Simulation summary

r2SCAN+rVV10 predicts that CsAuI2 (I-42m) has a unit cell volume (Z = 4) of 688.5 Å³.

DFT (PBE) gives β′-AgZn (#221) a unit cell volume of 32.32 Å³ and a number of atoms in the cell of 2.

r2SCAN meta-GGA gives rhombohedral In2GaAlSe6 (#146) a unit cell volume (hexagonal axes, 30 atoms) of 700.8 Å³.

DFT (PBE) gives Sr2TiZrO6 (P4/mmm) a unit cell volume of 133.6 Å³ and a number of atoms in the cell of 10.

DFT (PBEsol) gives trigonal BaSr (#164) a volume of the conventional unit cell of 219.7 Å³, a number of formula units Z of 2 and a volume per atom of 54.92 Å³.

r2SCAN meta-GGA predicts that monoclinic La4PtGa (#11) has a unit cell volume of 378.5 Å³ and a number of atoms in the cell of 12.

DFT (PBEsol) predicts that trigonal Na2Mg2Si2O7 (#162) has a unit cell volume (Z = 1) of 139.8 Å³.

r2SCAN meta-GGA gives cubic TiMnRhGe (#216) a cell volume V (Z = 4) of 209.8 Å³.

rigid-ion Morse (force field) gives orthorhombic BaCa3O4 (#65) a unit cell volume of 243.9 Å³ and a number of formula units Z of 2.

DFT (PBEsol) predicts that half-Heusler TbNiSb (#216) has a volume of the unit cell (12 atoms) of 246.4 Å³ and a volume per atom of 20.53 Å³.

DFT (PBE) predicts that cubic Cs2MgSiO4 (#216) has a unit-cell volume of 574.1 Å³ and a number of atoms in the cell of 32.

r2SCAN+U gives Mg3MnFe4Mo4O16 (Cm) a conventional cell volume (56 atoms) of 637.8 Å³.